Q: What does r²SCAN+U give for the (001) surface of RbMnP2O7 (P21/c) (ending in half a plane of O over O, Rb, P, PO, O, Mn2O6, O, PO, P, Rb, O and 2 O)?
A: The μ_loc (topmost Mn atoms) is 3.33 μ_B.

Task: estimate the r²SCAN+U result for the (101) surface of Sr2NiMoO6 (I4/m) (ending in half a plane of Ni over O).
Answer: μ_loc (topmost Ni atoms) 1.51 μ_B

Task: estimate the r²SCAN result for a U2SbN2(1 0 1) slab (I4/mmm) (terminated by a half layer of Sb over N).
Answer: μ_loc (topmost U atoms) 1.32 μ_B

Q: What does r²SCAN give for a hexagonal gadolinium oxide(0001) slab (P-3m1) (terminated by O over Gd)?
A: The μ_loc (topmost Gd atoms) is 6.84 μ_B.

Q: What does r²SCAN+rVV10 give for the (100) surface of CrNbS5 (P21/m) (ending in S over S and S)?
A: The μ_loc (topmost Cr atoms) is 2.56 μ_B.

Task: estimate the r²SCAN result for a Co3In2O8(1 0 0) slab (C2/m) (terminated by In over 4 O).
Answer: μ_loc (topmost Co atoms) 0.26 μ_B

Task: estimate the r²SCAN+U result for a Fe4O(PO4)2(0 0 1) slab (P21/c) (terminated by O over a half layer of Fe2O6 and FeP).
Answer: μ_loc (topmost Fe atoms) 3.43 μ_B

Task: estimate the r²SCAN result for a Heusler Ru2FeSi(1 1 1) slab (terminated by a half layer of Si over Ru).
Answer: μ_loc (topmost Ru atoms) 0.54 μ_B and μ_loc (topmost Fe atoms) 3.12 μ_B

Q: What does r²SCAN+rVV10 give for a C5H10CuO6(0 0 1) slab (P21) (terminated by O over 2 H)?
A: The μ_loc (topmost Cu atoms) is 0.69 μ_B.

Task: estimate the r²SCAN+U result for a Sr4MoO6(1 1 -1) slab (C2/c) (terminated by Sr2O2 over Sr).
Answer: μ_loc (topmost Mo atoms) 1.02 μ_B

Task: estimate the r²SCAN result for the (101) surface of La5Si3 (I4/mcm) (ending in half a plane of La over La and Si).
Answer: μ_loc (topmost La atoms) 0.14 μ_B